Calculated properties

Boltzmann equation in PET-MAD, on a structure that the potential relaxed and DFT didn't run on CaV2O6 in Pbcn, temperature: 300 finished: direction-averaged lattice thermal conductivity at 300 K from the phonon BTE with a machine-learning interatomic potential = 1.52 W/mK, phonon thermal conductivity in the direction of highest conductivity at 300 K from Boltzmann transport calculations with an ML potential = 2.78 W/mK, min. principal κL (300 K, BTE, MLIP) = 0.84 W/mK, ratio of largest to smallest principal lattice thermal conductivity at 300 K from the phonon Boltzmann equation with a machine-learnt potential = 3.30, mean lattice contribution to the thermal conductivity at 300 K with all elements monoisotopic (Boltzmann equation, machine-learnt potential) = 1.52 W/mK, MLIP-predicted mean relative line width of the phonon modes at 300 K from the Peierls-Boltzmann equation = 6.47 %
Boltzmann equation in PET-MAD, on a structure that the potential relaxed and DFT didn't run on ordered InAs0.2P0.8 in I-4m2, temperature: 300 finished: direction-averaged lattice thermal conductivity at 300 K from the phonon BTE with a machine-learning interatomic potential = 33.15 W/mK, phonon thermal conductivity in the direction of highest conductivity at 300 K from Boltzmann transport calculations with an ML potential = 37.44 W/mK, min. principal κL (300 K, BTE, MLIP) = 24.58 W/mK, ratio of largest to smallest principal lattice thermal conductivity at 300 K from the phonon Boltzmann equation with a machine-learnt potential = 1.52, mean lattice contribution to the thermal conductivity at 300 K with all elements monoisotopic (Boltzmann equation, machine-learnt potential) = 33.26 W/mK, MLIP-predicted mean relative line width of the phonon modes at 300 K from the Peierls-Boltzmann equation = 0.60 %
Boltzmann equation in PET-MAD, on a structure that the potential relaxed and DFT didn't run on ordered Sr0.75Ca0.25O in Cmmm, temperature: 300 finished: direction-averaged lattice thermal conductivity at 300 K from the phonon BTE with a machine-learning interatomic potential = 6.62 W/mK, phonon thermal conductivity in the direction of highest conductivity at 300 K from Boltzmann transport calculations with an ML potential = 6.72 W/mK, min. principal κL (300 K, BTE, MLIP) = 6.54 W/mK, ratio of largest to smallest principal lattice thermal conductivity at 300 K from the phonon Boltzmann equation with a machine-learnt potential = 1.03, mean lattice contribution to the thermal conductivity at 300 K with all elements monoisotopic (Boltzmann equation, machine-learnt potential) = 6.64 W/mK, MLIP-predicted mean relative line width of the phonon modes at 300 K from the Peierls-Boltzmann equation = 3.37 %